formula & space group & system & method & remark & result \\
\hline
K2Li2NpS4 & C2/m & - & DFT (r2SCAN) & - & energy of cohesion 4.02 eV/atom; ρ$_{calc}$ 3.62 g/cc; formation enthalpy with spin-orbit coupling -1.678 eV/atom \\
Ca$_{2}$O$_{2}$H$_{2}$IBr & Cm & - & hybrid DFT (HSE06) & - & theoretical E$_{g}$^dir 4.88 eV; theoretical E$_{g}$ (with SOC) 4.76 eV; theoretical minimum vertical band gap in the presence of SOC 4.76 eV \\
C$_{10}$H$_{8}$Cl$_{2}$N$_{2}$OPb & C2 & - & r2SCAN+rVV10 & - & exfoliation energy 19.4 meV/Å²; exfoliation energy per atom 41 meV/atom; monolayer ionization energy 5.39 eV \\
Heusler-type Mn$_{3}$Si & - & - & MACE-MPA-0 (machine-learned potential) & - & softest optical mode frequency at q = 0 (negative if unstable) 116.2 cm^-1 \\
CeSrN$_{2}$ & R$\bar{3}$m & - & SCAN+rVV10 & doubtful: it includes the strain energy of another functional's geometry & enthalpy of formation -1.50 eV/atom \\
L12 Pd$_{3}$Ti & Pm$\bar{3}$m & +1% (001) biaxial strain & WC & without LO-TO splitting & maximum zone-center phonon frequency (no LO-TO splitting) 226 cm^-1 \\
RuIrZnGa & F-43m & - & DFT (r2SCAN) & - & total magnetic moment per atom 0.05 μ_B/atom \\
MnSrSbF & P4/nmm & at T = 300 K & DFT (r2SCAN) & - & κ$_{lat}$ (a axis) 4.4 W/m·K; lattice thermal conductivity along [010] 4.4 W/m·K; lattice part of the thermal conductivity along c 3.0 W/m·K \\
OsOF$_{4}$ & P2$_{1}$/c & Os-189 Moessbauer spectrometry & r2SCAN+rVV10 & - & osmium isomer shift δ$_{IS}$ (rel. to Ir-189 source) -0.48 mm/s \\
VNbO$_{5}$ & P4/nmm & - & DFT (r2SCAN) & - & electron DOS effective mass 2.0 m_e; effective density of states in the conduction band at 300 K 7e+19 per cm³; gap to the next-higher conduction band 1.27 eV; hole effective mass m$_{h}$* 2.1 m_e; m$_{dh}$* 3.7 m_e; N$_{v}$ at 300 K 1.8e+20 per cm³ \\
Mn$_{2}$UGe$_{2}$ & I4/mmm & - & DFT (r2SCAN) & - & DOS at the Fermi level 0.67 per eV per atom \\
MgInVO4 & P4122 & - & r2SCAN+U & - & average QTAIM atomic volume of Mg 4.5 Å^3; average QTAIM atomic volume of In 14.3 Å^3; average QTAIM atomic volume of V 7.9 Å^3; average QTAIM atomic volume of O 13.5 Å^3 \\